Task: estimate the r2SCAN+rVV10 result for SrScAs [P4/nmm].
Answer: Sr 4d contribution to N(EF) in states per eV per Sr atom 0.47, Sc 3d contribution to N(EF) in states per eV per Sc atom 0.83, As 4s contribution to N(EF) in states per eV per As atom 0.010 and As 4p contribution to N(EF) in states per eV per As atom 0.091

Q: What does r2SCAN give for tetragonal Y2PdAg [P4/mmm, #123]?
A: The Y 4d contribution to N(EF) in states per eV per Y atom is 0.86, the Pd 4d contribution to N(EF) in states per eV per Pd atom is 0.21 and the Ag 4d contribution to N(EF) in states per eV per Ag atom is 0.076.

Task: estimate the r2SCAN result for tetragonal Zr6FeCu [I4/mmm, #139].
Answer: Zr 4d contribution to N(EF) in states per eV per Zr atom 0.65, Fe 3d contribution to N(EF) in states per eV per Fe atom 0.50 and Cu 3d contribution to N(EF) in states per eV per Cu atom 0.054

Task: estimate the r2SCAN result for tetragonal SmCr4Al8 [I4/mmm, #139].
Answer: Sm 5d contribution to N(EF) in states per eV per Sm atom 0.41, Cr 3d contribution to N(EF) in states per eV per Cr atom 0.39 and Al 3p contribution to N(EF) in states per eV per Al atom 0.14

Q: What does r2SCAN give for tetragonal Ba4Cu [I4/m, #87]?
A: The Ba 5d contribution to N(EF) in states per eV per Ba atom is 0.90 and the Cu 3d contribution to N(EF) in states per eV per Cu atom is 0.058.

Task: estimate the r2SCAN+rVV10 result for rhombohedral Y2MnCo [R3m, #160].
Answer: Y 4d contribution to N(EF) in states per eV per Y atom 0.37, Mn 3d contribution to N(EF) in states per eV per Mn atom 0.52 and Co 3d contribution to N(EF) in states per eV per Co atom 0.38

Task: estimate the r2SCAN+U result for cubic CaCu3Ni4O12 [Im-3, #204].
Answer: Ca 3d contribution to N(EF) in states per eV per Ca atom 0.011, Cu 3d contribution to N(EF) in states per eV per Cu atom 0.052, Ni 3d contribution to N(EF) in states per eV per Ni atom 0.20 and O 2p contribution to N(EF) in states per eV per O atom 0.22

Task: estimate the r2SCAN result for skutterudite LaCo4Sb12.
Answer: La 5d contribution to N(EF) in states per eV per La atom 0.58, La 4f contribution to N(EF) in states per eV per La atom 0.11, Co 3d contribution to N(EF) in states per eV per Co atom 0.45, Sb 5s contribution to N(EF) in states per eV per Sb atom 0.062 and Sb 5p contribution to N(EF) in states per eV per Sb atom 0.22

Q: What does r2SCAN give for orthorhombic La4PdCu3 [Pmm2, #25]?
A: The La 5d contribution to N(EF) in states per eV per La atom is 1.14, the La 4f contribution to N(EF) in states per eV per La atom is 0.11, the Pd 4d contribution to N(EF) in states per eV per Pd atom is 0.13 and the Cu 3d contribution to N(EF) in states per eV per Cu atom is 0.076.

Task: estimate the r2SCAN result for Y2Zn5Ge [Cmcm].
Answer: Y 4d contribution to N(EF) in states per eV per Y atom 0.79, Zn 3d contribution to N(EF) in states per eV per Zn atom 0.009, Ge 4s contribution to N(EF) in states per eV per Ge atom 0.008 and Ge 4p contribution to N(EF) in states per eV per Ge atom 0.13

Task: estimate the r2SCAN result for Am6ReO12 [R-3].
Answer: Am 6d contribution to N(EF) in states per eV per Am atom 0.050, Am 5f contribution to N(EF) in states per eV per Am atom 0.57, Re 5d contribution to N(EF) in states per eV per Re atom 2.08 and O 2p contribution to N(EF) in states per eV per O atom 0.16

Q: What does r2SCAN give for tetragonal TiRhIrGe [I-4m2, #119]?
A: The Ti 3d contribution to N(EF) in states per eV per Ti atom is 0.30, the Rh 4d contribution to N(EF) in states per eV per Rh atom is 0.17, the Ir 5d contribution to N(EF) in states per eV per Ir atom is 0.11, the Ge 4s contribution to N(EF) in states per eV per Ge atom is 0.004 and the Ge 4p contribution to N(EF) in states per eV per Ge atom is 0.10.

Task: estimate the r2SCAN result for cubic Fe2Pd6B [Fm-3m, #225].
Answer: Fe 3d contribution to N(EF) in states per eV per Fe atom 0.72, Pd 4d contribution to N(EF) in states per eV per Pd atom 0.097 and B 2p contribution to N(EF) in states per eV per B atom 0.12

Task: estimate the r2SCAN result for tetragonal HfTi2Ga2 [P4/mbm, #127].
Answer: Hf 5d contribution to N(EF) in states per eV per Hf atom 0.83, Ti 3d contribution to N(EF) in states per eV per Ti atom 1.10, Ga 4s contribution to N(EF) in states per eV per Ga atom 0.007 and Ga 4p contribution to N(EF) in states per eV per Ga atom 0.17

Q: What does r2SCAN give for orthorhombic CaAgIn4 [Cmcm, #63]?
A: The Ca 3d contribution to N(EF) in states per eV per Ca atom is 0.27, the Ag 4d contribution to N(EF) in states per eV per Ag atom is 0.043, the In 5s contribution to N(EF) in states per eV per In atom is 0.085 and the In 5p contribution to N(EF) in states per eV per In atom is 0.24.

Q: What does r2SCAN give for monoclinic Mo2Al8Si [C2/m, #12]?
A: The Mo 4d contribution to N(EF) in states per eV per Mo atom is 0.87, the Al 3p contribution to N(EF) in states per eV per Al atom is 0.18 and the Si 3p contribution to N(EF) in states per eV per Si atom is 0.086.

Q: What does r2SCAN give for tetragonal Ca2TiPt4Ge3 [P-4m2, #115]?
A: The Ca 3d contribution to N(EF) in states per eV per Ca atom is 0.29, the Ti 3d contribution to N(EF) in states per eV per Ti atom is 1.28, the Pt 5d contribution to N(EF) in states per eV per Pt atom is 0.32, the Ge 4s contribution to N(EF) in states per eV per Ge atom is 0.037 and the Ge 4p contribution to N(EF) in states per eV per Ge atom is 0.42.

Task: estimate the r2SCAN result for orthorhombic MgHfTi [Cmcm, #63].
Answer: Hf 5d contribution to N(EF) in states per eV per Hf atom 0.66 and Ti 3d contribution to N(EF) in states per eV per Ti atom 0.99

Task: estimate the r2SCAN result for monoclinic La2CoCuZn [P2_1/m, #11].
Answer: La 5d contribution to N(EF) in states per eV per La atom 0.86, La 4f contribution to N(EF) in states per eV per La atom 0.094, Co 3d contribution to N(EF) in states per eV per Co atom 0.58, Cu 3d contribution to N(EF) in states per eV per Cu atom 0.068 and Zn 3d contribution to N(EF) in states per eV per Zn atom 0.008

Task: estimate the r2SCAN result for monoclinic Y5Pt2 [C2/c, #15].
Answer: Y 4d contribution to N(EF) in states per eV per Y atom 1.16 and Pt 5d contribution to N(EF) in states per eV per Pt atom 0.14

Q: What does r2SCAN give for orthorhombic CaMnNb2N4 [Cmcm, #63]?
A: The Ca 3d contribution to N(EF) in states per eV per Ca atom is 0.008, the Mn 3d contribution to N(EF) in states per eV per Mn atom is 0.076, the Nb 4d contribution to N(EF) in states per eV per Nb atom is 0.14 and the N 2p contribution to N(EF) in states per eV per N atom is 0.025.

Q: What does r2SCAN give for orthorhombic TiCrB2 [Amm2, #38]?
A: The Ti 3d contribution to N(EF) in states per eV per Ti atom is 0.16, the Cr 3d contribution to N(EF) in states per eV per Cr atom is 0.45 and the B 2p contribution to N(EF) in states per eV per B atom is 0.022.

Q: What does r2SCAN give for Mn12P5 [I4/m]?
A: The Mn 3d contribution to N(EF) in states per eV per Mn atom is 0.46 and the P 3p contribution to N(EF) in states per eV per P atom is 0.10.

Task: estimate the r2SCAN result for monoclinic Pt3Si [P2_1/m, #11].
Answer: Pt 5d contribution to N(EF) in states per eV per Pt atom 0.30 and Si 3p contribution to N(EF) in states per eV per Si atom 0.20

Q: What does r2SCAN give for triclinic Ba8Sr2In [P-1, #2]?
A: The Ba 5d contribution to N(EF) in states per eV per Ba atom is 0.61, the Sr 4d contribution to N(EF) in states per eV per Sr atom is 0.59, the In 5s contribution to N(EF) in states per eV per In atom is 0.014 and the In 5p contribution to N(EF) in states per eV per In atom is 0.54.

Task: estimate the r2SCAN result for trigonal Pt2Ga3 [P-3m1, #164].
Answer: Pt 5d contribution to N(EF) in states per eV per Pt atom 0.16, Ga 4s contribution to N(EF) in states per eV per Ga atom 0.13 and Ga 4p contribution to N(EF) in states per eV per Ga atom 0.15

Task: estimate the r2SCAN result for tetragonal Zr5Ru4Cu [P4/mmm, #123].
Answer: Zr 4d contribution to N(EF) in states per eV per Zr atom 0.47, Ru 4d contribution to N(EF) in states per eV per Ru atom 0.20 and Cu 3d contribution to N(EF) in states per eV per Cu atom 0.17

Q: What does r2SCAN give for hexagonal V4AuGaN2 [P-6m2, #187]?
A: The V 3d contribution to N(EF) in states per eV per V atom is 0.83, the Au 5d contribution to N(EF) in states per eV per Au atom is 0.12, the Ga 4s contribution to N(EF) in states per eV per Ga atom is 0.053, the Ga 4p contribution to N(EF) in states per eV per Ga atom is 0.16 and the N 2p contribution to N(EF) in states per eV per N atom is 0.097.

Q: What does r2SCAN give for Eu3Ga8 [Immm]?
A: The Eu 5d contribution to N(EF) in states per eV per Eu atom is 0.43, the Eu 4f contribution to N(EF) in states per eV per Eu atom is 0.99, the Ga 4s contribution to N(EF) in states per eV per Ga atom is 0.025 and the Ga 4p contribution to N(EF) in states per eV per Ga atom is 0.24.

Task: estimate the r2SCAN result for Ca5YAu6 [Immm].
Answer: Ca 3d contribution to N(EF) in states per eV per Ca atom 0.51, Y 4d contribution to N(EF) in states per eV per Y atom 1.03 and Au 5d contribution to N(EF) in states per eV per Au atom 0.057

Q: What does r2SCAN give for tetragonal Ni5Cu2Zn [I4/mmm, #139]?
A: The Ni 3d contribution to N(EF) in states per eV per Ni atom is 0.81, the Cu 3d contribution to N(EF) in states per eV per Cu atom is 0.23 and the Zn 3d contribution to N(EF) in states per eV per Zn atom is 0.016.

Q: What does r2SCAN give for La3Ge2 [P4/mbm]?
A: The La 4f contribution to N(EF) in states per eV per La atom is 0.058, the Ge 4s contribution to N(EF) in states per eV per Ge atom is 0.010 and the Ge 4p contribution to N(EF) in states per eV per Ge atom is 0.17.